Compound  Symmetry  Case  Theory  Remark  Result
Ac2HfN2Se2  I4/mmm  -  hybrid DFT (HSE06)  -  calculated smallest valence-to-conduction band separation at the same k-point 2.07 eV; calculated band gap including spin-orbit coupling 1.79 eV; calculated smallest direct gap including spin–orbit coupling (SOC) 1.87 eV
NaO4Rb2Sb  I-4  in the K2NaSbO4 lattice  B1WC  -  calculated minimum vertical band gap 4.399 eV
Cs4CdSb2Cl12  R-3m  -  r2SCAN+rVV10  -  effective mass of electrons in the (001) plane 0.60 m₀; electron effective mass along [001] 0.49 m₀
Cu3Mo2Ni  P-6m2  in the Mo2Ru3Ni lattice  DFT (r2SCAN)  -  lowest optical-branch frequency at the BZ center (negative for an imaginary mode) 57.04 cm⁻¹
CuPPtS2  Cmc2_1  -  DFT (r2SCAN)  -  elastic stiffness constant C11 208 GPa; elastic stiffness constant C12 109 GPa; elastic stiffness constant C13 65.1 GPa; elastic stiffness constant C22 201 GPa; elastic stiffness constant C23 67.3 GPa; elastic stiffness constant C33 274 GPa
Al4Ni2ScZr  Amm2  -  DFT (r2SCAN)  -  Fermi-level DOS projected onto Sc 3d orbitals (per eV per Sc atom) 0.35; Fermi-level DOS projected onto Zr 4d orbitals (per eV per Zr atom) 0.59; Fermi-level DOS projected onto Ni 3d orbitals (per eV per Ni atom) 0.19; Fermi-level DOS projected onto Al 3p orbitals (per eV per Al atom) 0.12
Al2GaMg2  Cmmm  -  DFT (r2SCAN)  -  calculated energy band gap 0.00 eV
Sr4Ga3Al  Pmm2  -  DFT (r2SCAN)  -  lightness (L*) 72; CIELAB a* -2; b* 2; C* value in CIELAB color space 3
cubic AlAs(110) deposited on tetragonal ZnGeAs2(110)  -  -  hybrid DFT (HSE06)  not checked against measurements  valence band step from ZnGeAs2 to AlAs -0.60 eV; conduction band step from ZnGeAs2 to AlAs 0.34 eV
KNaThBr6  P-31c  -  r2SCAN+rVV10  -  calculated smallest direct gap including spin–orbit coupling (SOC) 4.37 eV
Gd3YO6  R-3  -  r2SCAN and HSE06  -  highest longitudinal-optic (LO) polar mode frequency 614 cm⁻¹
Cr4TiZr  F-43m  -  DFT (r2SCAN)  -  Fermi-level DOS projected onto Zr 4d orbitals (per eV per Zr atom) 0.34; Fermi-level DOS projected onto Ti 3d orbitals (per eV per Ti atom) 0.55; Fermi-level DOS projected onto Cr 3d orbitals (per eV per Cr atom) 0.35
Rh6Sc5Zr  Cmmm  -  DFT (r2SCAN)  -  DOS at E_F 0.50 per eV per atom
CdMgSe3Zn(010) surface  Imm2  t_film = 6.2 Å  r2SCAN+D3(BJ)  -  surface ionization potential (IP) 5.86 eV
iron-zirconium-boron glass (66 at.% Fe, 16 at.% Zr and 18 at.% B)  -  -  DFT (r2SCAN)  a learned potential made the glass  harmonic specific heat at 500 K 0.443 kJ/(kg K); harmonic specific heat at 600 K 0.450 kJ/(kg K)
As2Rh3  P-3m1  -  hybrid DFT (HSE06)  without LO-TO splitting  maximum zone-center phonon frequency (no LO-TO splitting) 247 cm⁻¹
I6Li2Te  R-3  -  r2SCAN+rVV10  -  effective mass of electrons in the (001) plane 3.8 m₀; electron effective mass along [001] 1.7 m₀
Pt2Co2SiGe  P4mm  Al substituting for Si, 1 in 4  DFT-PBEsol  -  substitution energy 0.67 eV
Hf36.5Si1.9O30.8N30.8 glass  -  -  r2SCAN+rVV10  a learned potential made the glass  mass density (ρ) 9.96 g/cm3
trirutile-type lithium hexafluorogermanate  -  -  DFT (r2SCAN)  -  bulk modulus K 59 GPa
GeLaSn  Cmcm  -  DFT (r2SCAN)  -  formation enthalpy -0.73 eV per atom
2D heterostructure PtSe2/MoSi2N4  -  -  HSE06 with r2SCAN's spin-orbit shift  -  calculated E_g(MoSi2N4) 2.40 eV; calculated E_g(PtSe2) 1.74 eV
Hf3Se4Te2  C2/m  pressure: 0.5 GPa  vdW-DF-cx  -  average DOS within approximately ±0.2 eV of the Fermi level 0.098 states/eV per atom
GdPaRu2  P4/mmm  -  DFT (r2SCAN)  -  number of 5f electrons per protactinium atom in filled states 1.7; band center ε_5f − E_F of occupied Pa states -1.91 eV; number of 4d electrons per ruthenium atom in filled states 7.3; band center ε_4d − E_F of occupied Ru states -2.46 eV
Br6InKSn2  C2/c  -  r2SCAN+rVV10  -  V/N 33.0 Å³/atom
IGZO glass (Ga:In:Zn = 38:34:28)  -  -  r2SCAN+rVV10  a learned potential made the glass; this method failed its lab check; its conductivities tend to be low  AF thermal conductivity at 300 K 0.745 W/mK; thermal diffusivity D at T = 300 K 0.295 mm²/s
Sr2CaPt4In3  P-4m2  -  DFT (r2SCAN)  -  (ρλ)_max (worst transport axis) 21.3 ×10⁻¹⁶ Ω m²
rock-salt hafnium monocarbide  -  under biaxial strain of +3% in the (111) plane  HISS+SOC  -  calculated energy band gap 0.00 eV
C2KRb  Pnma  -  DFT (r2SCAN)  -  E above hull 186 meV per atom; cohesive energy 4.05 eV per atom; calculated density 2.43 g/cm3
AcITl  R-3m  300 K  r2SCAN+rVV10  -  cubic anharmonic force as a percentage of the harmonic force at classical thermal displacements 21; percent of heat-carrying phonon scattering due to four-phonon processes 13; percent of lattice heat conduction due to interband phonon tunneling 4
chalcopyrite zinc silicon arsenide  -  Zn 2p3/2  hybrid DFT (HSE06)  -  BE relative to the VBM 1018.53 eV
Ba3Cu3Sc4O12  I4/mcm  -  DFT (r2SCAN)  -  mean Ba on-site force constant 90 N/m; mean Cu on-site force constant 220 N/m; mean Sc on-site force constant 257 N/m; mean O on-site force constant 162 N/m